CuV2S4 [Fd-3m] | optB86b-vdW | unit-cell volume: 933.0 Å³ | number of formula units Z: 8 | volume per atom: 16.66 Å³